Simulation summary

[r2SCAN+rVV10] KSr₂NpBr₈ (P2/m): effective density of valence states at 300 K = 4.9e+20 per cm³, distance to the next valence band of its spin = 0.05 eV, distance to the valence top of the other spin = 1.68 eV
[r2SCAN with HSE06 band edges] Sr4Cu2O7 (P21/c), Cu vacancy, in equilibrium with the phases into which the crystal would decompose: formation energy with Fermi level in mid gap = 2.39 eV
[DFT-r2SCAN] In₃IrAu₂ (P4/mmm), on the lattice of Mg3IrAu2: lowest optical phonon at the zone centre (negative if imaginary) = 59.12 cm⁻¹
[Meep, on r2SCAN] KPd₅ (P6/mmm): wire-grid extinction ratio at 365 nm = 18.5 dB, wire-grid transmittance at 365 nm = 64 %
[DFT-r2SCAN] YCo3Si2 (P6/mmm): field gradient Vzz (Si) = -3.80 ×10²¹ V/m², field gradient's asymmetry (Si) = 0.00
[DFT-HSE06] MgAl₂GeN₄ (I4̄2m): theoretical least direct gap = 4.73 eV, density = 3.90 g/cm³, energy above competing phases = 41 meV/atom
[DFT-r2SCAN] Ti₃B₃N (Cmcm): colour CIELAB (L*) = 78, colour CIELAB (a*) = -1, colour CIELAB (b*) = 4, colour CIELAB (C*) = 4
[r2SCAN+rVV10 with HSE06 band edges] film of SrF₂(110) [Fm3̄m] on InGaP₂(100) [P4̄m2] [zincblende (110)]: valence offset (film less substrate) = -5.43 eV, conduction offset (film less substrate) = 1.86 eV
[DFT-HSE06] Ba₃Ta₂O₈ (R3̄m): electronic permittivity = 3.32, refractive index = 1.82, birefringence = 0.033, reflectance below the gap = 0.085, electronic polarisability = 23.7 Å³ per formula unit
[vdW-DF] Ba2IrNiO6 (Fm-3m): volume = 14 Å³ per atom
[DFT-r2SCAN] Sc2Zn3Ga2 (C2/m): volume = 17 Å³ per atom
[r2SCAN+U and HSE06] CaCoSnO₄ (Imma): strongest infrared line = 373 cm-1, strongest infrared line's intensity = 1233 km/mol, total infrared intensity = 4084 km/mol, highest polar longitudinal frequency = 673 cm-1
[DFT-r2SCAN] La₄Mg₅ (I4/mmm): resistivity times mean free path along worst axis = 43.8 ×10⁻¹⁶ Ω m²
[r2SCAN+rVV10] Zr₃TiO (Pm3̄m): density = 6.30 g/cm³, energy above competing phases = 77 meV/atom, cohesive energy = 6.33 eV/atom, states at Fermi level = 0.79 per eV per atom
[PET-OMat-S (machine-learned potential)] TiCrNi₆ (Pmm2): elastic Debye temperature = 483.7 K
[r2SCAN+rVV10] C₉H₁₀O₂ (P2₁): hole mass (along b) = 1.6 m_e, hole mass (at 5° from a) = 4.6 m_e, hole mass (at 5° from the normal to the ab plane) = 20 m_e